{"formula": "Co4Sb4TeS3", "sg": "P1, no. 1", "xc": "GGA-PBEsol", "enthalpy of mixing ΔH_mix from the P21/c end members CoSbS and CoSbTe [meV/atom]": 50.04}